* cubic ordered K₀.₂₅Li₀.₇₅I (Pm3̄m): PET-OMAD-S (machine-learned potential) (remark: doubtful: the cell and its end members may not have kept one structure) energy relative to the composition-weighted average of KI and LiI in their Fm3̄m forms 95.28 meV atom⁻¹